RuNb3 in Fm-3m | r2SCAN+SOC | volume of the unit cell 266.1 Å³ | number of atoms in the cell 16
Sc6AsP2Sb3 in C2/m | SevenNet-l3i5 (machine-learned potential) | cell volume V 534.5 Å³ | number of formula units Z 2
Cd4Te3S in Pm-3m | r2SCAN | unit cell volume 211.3 Å³ | number of formula units Z 1
NbWS2TeSe in Pm | r2SCAN+rVV10 | volume of the conventional unit cell 256.2 Å³ | number of formula units Z 2 | volume per atom 21.35 Å³
In3Gd in Pm-3m | PBE0 | unit cell volume 99.92 Å³ | number of atoms in the cell 4
rocksalt SrO in Fm-3m | PBEsol | unit cell volume 135.3 Å³ | number of formula units Z 4 | volume per atom 16.92 Å³
GaCsF4 in P4/mmm | PBE0 | unit cell volume 99.42 Å³ | number of atoms in the cell 6 | volume per atom 16.57 Å³
ZnMgC2N4 in P2/m | r2SCAN | cell volume 85.78 Å³ | number of formula units Z 1
AgCu2NbSe4 in P-42m | r2SCAN+rVV10 | unit cell volume 192.6 Å³ | number of atoms in the cell 8 | volume per atom 24.07 Å³
C12H14N4O4Zn in C2/c | r2SCAN+rVV10 | cell volume V 1364 Å³ | number of formula units Z 4
ordered W0.5Mo0.5Se2 in C2/m | CHGNet 0.3.0+D3(BJ) (machine-learned potential) | cell volume V (24 atoms) 477.5 Å³
SnAlCoMn in F-43m | PBE | volume of the unit cell (16 atoms) 243.2 Å³ | volume per atom 15.20 Å³